| Compound | Space group | System | Theory | Formation energy E_f of the defect with charge +1 for a Fermi level at the top of the valence band [eV] | Formation energy E_f of the defect with charge 0 for a Fermi level at the top of the valence band [eV] |
|---|---|---|---|---|---|
| orthorhombic Y2S3 | #62 | zirconium at the yttrium position, Wyckoff position 4c at (0.01, 0.25, 0.19), growth conditions giving the defect its lowest formation energy | r²SCAN with HSE06 band edges | -1.27 | 0.15 |